Simulation summary

formula	space group	case	functional	trapping energy E_trap [eV]	Ec − Et [eV]	strain energy of the distorted lattice [eV]	hopping barrier [eV]
Mg2GeS4	Pnma	self-trapped electron	r2SCAN	0.16	0.94	0.78	0.16